First-principles data

BaSiO3 (P2_12_12_1) (300 K) was studied in r²SCAN, where its phonon thermal conductivity for a grain size of 100 nm equals 1.2 W/(m K) and its volumetric heat capacity at constant volume equals 1.83 MJ/(m³ K).
Within r²SCAN, AgZnPO4 (P2_1/c) (300 K) is found to have a phonon thermal conductivity for a grain size of 100 nm of 0.76 W/(m K) and a volumetric heat capacity at constant volume of 2.10 MJ/(m³ K).